Calculated properties

- CuAu6Ga in I4/mmm: DFT (r2SCAN) DOS at E_F with SOC 0.26 per eV per atom